DFT results

Task: estimate the MACE-MPA-0 (machine-learned potential) result for IrRh2Al3 (space group P-3m1, no. 164).
Answer: unit cell volume 81.40 Å³ and number of atoms in the cell 6

Task: estimate the PBE result for NiCu8Sn3 (space group I-4m2, no. 119).
Answer: unit cell volume 355.8 Å³, number of atoms in the cell 24 and volume per atom 14.82 Å³

Task: estimate the PBEsol result for rock salt lithium chloride (space group Fm-3m, no. 225).
Answer: unit cell volume (Z = 4) 129.8 Å³ and volume per atom 16.22 Å³

Q: What does PBEsol give for Ta2As2SO (space group P-1, no. 2)?
A: The unit cell volume is 199.1 Å³, the number of atoms in the cell is 12 and the volume per atom is 16.59 Å³.

Q: What does MACE-MPA-0 (machine-learned potential) give for NaLi3S4 (space group C222)?
A: The unit cell volume is 368.0 Å³, the number of formula units Z is 2 and the volume per atom is 23.00 Å³.

Q: What does MACE-MPA-0 (machine-learned potential) give for tricobalt tetroxide (space group Fd-3m, no. 227) (remark: not the ground state)?
A: The unit cell volume is 568.4 Å³, the number of formula units Z is 8 and the volume per atom is 10.15 Å³.

Task: estimate the PET-MAD-S 1.6 (machine-learned potential) result for NaSnF2Br (space group P2_1/m, no. 11).
Answer: unit cell volume (Z = 2) 207.1 Å³

Task: estimate the HSE06+D3 result for selenium tetrafluoride (space group P2_12_12_1, no. 19).
Answer: unit cell volume (Z = 4) 325.6 Å³

Task: estimate the HSE06+D3 result for C6H12Cl2HgN4O3 (space group P-1, no. 2).
Answer: unit cell volume 595.7 Å³, number of atoms in the cell 56 and volume per atom 10.64 Å³

Q: What does r2SCAN give for sodium lutetium sulfide (space group R-3m, no. 166)?
A: The unit cell volume (hexagonal axes, 12 atoms) is 259.1 Å³ and the volume per atom is 21.60 Å³.

Task: estimate the rVV10 result for Ge4S7Te (space group Pm, no. 6).
Answer: unit cell volume 262.5 Å³, number of formula units Z 1 and volume per atom 21.87 Å³

Task: estimate the r²SCAN+U+rVV10 result for Tl2Mn3Cl8 (space group R-3m, no. 166).
Answer: unit cell volume (hexagonal axes, Z = 3) 1069 Å³